Cs₂Li₂NiF₆ (space group C2/m, No. 12) / r2SCAN+U / magnetization 0.14 T
CoTi₂Te₄ (space group C2/m, No. 12) / r2SCAN / magnetization 0.21 T / Fermi-level spin polarization 99 %